Crystal; Symmetry; Theory; Remark; Result
Sn2GeAs4; P21/m, no. 11; DFT (PBEsol); -; cell volume (Z = 2) 414.7 Å³
CrMn2Ga; Fm-3m, no. 225; DFT (PBEsol); doubtful; "unit cell volume (16 atoms) 181.6 Å³; volume per atom 11.35 Å³"
MnTi7O16; P21/m; r2SCAN meta-GGA; -; "unit cell volume 539.0 Å³; number of formula units Z 2; volume per atom 11.23 Å³"
Ti2W2C3; R-3m, no. 166; r2SCAN meta-GGA; -; "unit cell volume (hexagonal axes) 232.1 Å³; number of atoms in the cell 21"
Ag3Al5; Cm, no. 8; r2SCAN meta-GGA; -; "unit cell volume 261.4 Å³; number of atoms in the cell 16; volume per atom 16.34 Å³"
Ga3As2Sb; I-4m2, no. 119; PET-OMAD-S (machine-learned potential); -; "volume of the unit cell 294.8 Å³; number of formula units Z 2"
wurtzite AlSb; P63mc, no. 186; r2SCAN meta-GGA; -; "unit-cell volume 118.2 Å³; number of formula units Z 2"
CaMnFeP2; I-4m2, no. 119; SevenNet-0 (machine-learned potential); -; "conventional cell volume 147.2 Å³; number of atoms in the cell 10"
TiCu2Sn; I4/mmm; DFT (PBEsol); -; "unit-cell volume (8 atoms) 119.8 Å³; volume per atom 14.98 Å³"
Ca3Mg2Au2P4; P-3m1, no. 164; GAM; -; cell volume (11 atoms) 236.6 Å³
BaCaTi2O6; P4mm, no. 99; vdW-DF-cx; -; "cell volume V 121.9 Å³; number of atoms in the cell 10"
In4AlSb4As; Imm2, no. 44; r2SCANh; -; "cell volume V 643.8 Å³; number of formula units Z 2; volume per atom 32.19 Å³"
Hf4MnCo3; Im-3m; r2SCAN+rVV10; -; unit cell volume (16 atoms) 248.8 Å³
K4ZnP2; R-3m, no. 166; DFT (PBE); -; "unit cell volume (hexagonal axes) 733.4 Å³; number of formula units Z 3"
TiNbSiGe; Pmmm, no. 47; DFT (PBE); -; cell volume V (Z = 2) 129.0 Å³
HfNi6Ge4; P-6m2; r2SCAN meta-GGA; -; "cell volume (Z = 1) 142.6 Å³; volume per atom 12.96 Å³"
In3As2Sb; P3m1, no. 156; PBE+D3(BJ); -; "conventional cell volume (6 atoms) 184.0 Å³; volume per atom 30.66 Å³"
HfTiNb2Ru4; P4/mmm; DFT (PBE); -; unit cell volume (8 atoms) 127.4 Å³
TaNbInC; P-3m1, no. 164; r2SCAN meta-GGA; -; "unit cell volume 125.4 Å³; number of formula units Z 2"
TaNbO5; P1, no. 1; DFT (PBEsol); doubtful: the cell's symmetry or starting geometry may have kept it from a lower structure; unit cell volume (Z = 1) 96.41 Å³
Ba5P2OSe; Cmc21, no. 36; r2SCAN+rVV10; -; "volume of the conventional unit cell 1151 Å³; number of formula units Z 4"
SnGe2; I41/amd, no. 141; DFT (PBEsol); -; "unit cell volume (12 atoms) 320.3 Å³; volume per atom 26.69 Å³"
beta-NiH; -; PET-OMat-S (machine-learned potential); -; "cell volume 51.18 Å³; number of atoms in the cell 8"
MoW2O9; P-3m1, no. 164; RPBE; -; unit cell volume (Z = 1) 170.0 Å³